Simulation summary

Formula	Space group	Method	E_above_hull [meV atom⁻¹]	Mass density [g/cm3]
Sr2V(BO3)2	R-3m, #166	r2SCAN+U	12	4.45